Calculated properties

- ZnInON in P3m1, trigonal: HSE06 cell volume V 55.60 Å³, number of formula units Z 1, volume per atom 13.90 Å³
- Co2BiO6 in P-31m, trigonal: PBEsol conventional cell volume 96.21 Å³, number of atoms in the cell 9